Calculated properties

[r2SCAN meta-GGA] Y8CSe3S4 (No. 166), Lu(Y) defect (next to 3 S and 3 Se), sublattice concentration 1/16: mean density of states in a window of roughly ±0.4 eV centred on EF = 0.333 states/eV per atom
[GGA-PBEsol] ZrTi2In5 (I4/mmm), neutral Zr-on-In antisite (next to 6 In, 4 Ti and 2 Zr), 32-atom cell: mean density of states in a window of roughly ±0.4 eV centred on EF = 0.665 states/eV per atom
[r2SCAN meta-GGA] Ta4CuGa (P4/mcc), Nb substituting for Ta, 1 in 16: mean density of states in a window of roughly ±0.4 eV centred on EF = 0.696 states/eV per atom
[WC] Ti12RuSi23 (No. 3): mean density of states in a window of roughly ±0.4 eV centred on EF = 0.432 states/eV per atom